- barium indium phosphide (Ba2In5P5) (space group Pnma): r2SCAN+rVV10 ΔEf -0.70 eV per atom